DFT-r2SCAN run on Ge2Si2C (Imm2), -3.6% biaxial strain in the (100) plane finished: largest Si–ligand distance in the first coordination shell = 2.314 Å, out-of-plane strain ε⊥ for the (100) orientation = 2.417 %
DFT-r2SCAN run on Hf3SiO (Cmcm), at 4.5 gigapascals finished: largest Si–ligand distance in the first coordination shell = 2.768 Å, volume strain εV = -2.401 %
HSE06+D3 run on SiSe2 (Ibam), at 4 GPa finished: largest Si–ligand distance in the first coordination shell = 2.258 Å, volume strain εV = -20.85 %
DFT-r2SCAN run on FeB-type TiSi (Pnma), +0.8% biaxial strain in the (100) plane finished: largest Si–ligand distance in the first coordination shell = 2.751 Å, out-of-plane strain ε⊥ for the (100) orientation = -0.650 %